Calculated properties

HoHg3 (P63/mmc); the free ion's multiplets; theoretical free-ion effective moment per f ion at 300 K 10.5 Bohr magnetons